- BaRhAuBi2 (P21/m): r2SCAN+rVV10 ε′(633 nm) -2.5, optical dielectric constant (imaginary part, 633 nm) 14
- BaSrRhAs (barium strontium rhodium arsenide) (Amm2, no. 38): r2SCAN+rVV10 ε′(633 nm) 12, optical dielectric constant (imaginary part, 633 nm) 23
- intermetallic Mn5Pd6Cu (Immm, no. 71): r²SCAN formation energy per atom -0.50 eV atom⁻¹
- Sr2IrPtN2 (strontium iridium platinum nitride) (Pmmm, no. 47): HISS V/N 18.5 Å3/atom
- BaSrSiS4 (P21/m): r2SCAN+rVV10 vibrational Helmholtz energy A_vib at 50 K 39 meV per atom, vibrational Helmholtz energy A_vib at 100 K 35 meV per atom, vibrational Helmholtz energy A_vib at 200 K 16 meV per atom, vibrational Helmholtz energy A_vib at 298 K -12 meV per atom, vibrational Helmholtz energy A_vib at 600 K -141 meV per atom, vibrational Helmholtz energy A_vib at 1000 K -369 meV per atom
- Rb2NaTlI4 (rubidium sodium thallium iodide) (P2/m, no. 10): AK13 mean clamped-ion dielectric constant 2.759, isotropically averaged refractive index n(λ → ∞) 1.661
- Cu5Si (R32): r²SCAN electron-phonon resistivity at 300 K 7.8 uOhm cm
- (NH4)2(N2H6)(SO4)2 (P-1): r2SCAN+rVV10 hull distance 45 meV per atom, cohesive energy 3.77 eV atom⁻¹, theoretical density 1.98 g/cc
- RhSF (P3m1, no. 156), phosphorus-on-sulfur substitution: HSE06 charge-state transition level (+1/0) referenced to the VBM 0.10 eV, charge-state transition level (+1/0) under the CBM 1.95 eV, charge-state transition level (0/-1) referenced to the VBM 1.07 eV, charge-state transition level (0/-1) under the CBM 0.98 eV
- LaPd2Zn2 (I4/mmm): r²SCAN G 13.6 GPa, Young's modulus of elasticity 39.1 GPa, negative ratio of transverse to axial strain 0.43, theoretical density 8.24 g/cc, bulk modulus 95.5 GPa, elastic anisotropy (universal index) 2.2
- intermetallic Mg4ZnSn3 (P4/mmm, no. 123): PET-OMAD-S (machine-learned potential) bulk modulus B_0 48 GPa
- Tm2Ta3Ge4 (P21/c): r2SCAN, from the optical spectrum conduction-electron plasma energy 2.68 eV
- intermetallic Hf5MnFe4 (P4/mmm, no. 123): MS1 (remark: doubtful) maximum atom-resolved spin moment 0.003 μ_B
- half-Heusler TbPtSb, tin-on-antimony substitution: HSE06 (remark: 4f levels left out) charge-state transition level (0/-1) referenced to the VBM 0.01 eV, charge-state transition level (0/-1) under the CBM 0.80 eV
- Ca2AlTiSi2O9F (P-1, no. 2): r²SCAN effective hole mass along a direction 6° from the a axis 5.5 m₀, hole effective mass at 16° from the b axis 11 m₀, hole effective mass at 9 degrees from the direction perpendicular to the ab plane 19 m₀
- intermetallic Zr5MnRu4 (P4/mmm, no. 123): r²SCAN magnetic moment per atom 0.22 Bohr magnetons per atom
- intermetallic BaMg3Al (P21/m, no. 11): r²SCAN average atomic basin volume of barium from Bader analysis 33.4 Å3, average atomic basin volume of magnesium from Bader analysis 18.8 Å3, average atomic basin volume of aluminum from Bader analysis 54.0 Å3
- Rb5Se3 (I4/m): HSE06 computed minimum direct band gap 1.82 eV, computed band gap including spin-orbit coupling 1.65 eV
- Er2Ge2O7 (P41212, no. 92), fluorine-on-oxygen substitution, 8b (0.03, 0.08, 0.87): r2SCAN with HSE06 band edges ZPL (h⁺ capture at q = -1) 3.75 eV, reorganization energy for hole capture by the q = -1 defect 1.43 eV, average vibrational quantum for hole capture by a center of charge -1 54 meV, classical barrier for nonradiative hole capture in charge state -1 0.93 eV, PL peak position for radiative hole capture by the -1 charge state 2.31 eV, emission linewidth at 300 K for hole capture by the -1 charge state 0.74 eV
- ZnFe2(AsO4)2(OH)2 (P21/c, no. 14): HSE06 size of the largest magnetic moment inside any iron atomic sphere 4.01 μ_B, size of the largest magnetic moment inside any oxygen atomic sphere 0.11 μ_B
- quaternary Heusler VFeCoAl (F-43m), neutral Co vacancy, Co-rich: r²SCAN formation energy E_f 1.75 eV
- VRuCo2 (P4/mmm): RPA@r2SCAN formation energy per atom -0.09 eV atom⁻¹
- KRbCrH5 (potassium rubidium chromium hydride) (Pmmm, no. 47): r2SCAN+rVV10 (remark: not the ground state) magnetic moment per atom 0.38 Bohr magnetons per atom
- hexagonal InGaO3(10-12) on top of cubic ScPtSb(110): r2SCAN+rVV10 work of separation 1.76 J m-2, shortest interatomic distance across the interface 1.94 Å, interfacial dipole 1.37 eV